Computed values

| Formula | Space group | Functional | Electron effective mass in the lightest direction [mₑ] | Heaviest principal electron mass [mₑ] | Electron density-of-states effective mass [mₑ] | CB to CB+1 separation ΔE at the CBM k-point [eV] | Smallest splitting between the lowest and next conduction bands near the conduction band minimum [eV] | Energy separation between the CBM and the opposite-spin conduction band edge [eV] |
|---|---|---|---|---|---|---|---|---|
| Mn₃Sb₂ | P4₂/nmc | r2SCAN | 1.23 | 1.78 | 2.07 | 0.09 | 0.02 | 0.00 |